DFT results

Crystal & Space group & Functional & Magnetic moment per atom [Bohr magnetons per atom] \\
\hline
Cu$_2$PuCl$_8$ & P$\bar{1}$, triclinic & r2SCAN+rVV10 & 0.18 \\
UAuSn & P63/mmc & GGA-PBEsol & 0.91 \\